Calculated properties

When Cu<sub>2</sub>POF<sub>5</sub> (Imm2, orthorhombic) is calculated with GGA-PBEsol, the cell volume is 256.6 Å³, the number of atoms in the cell is 18 and the volume per atom is 14.26 Å³.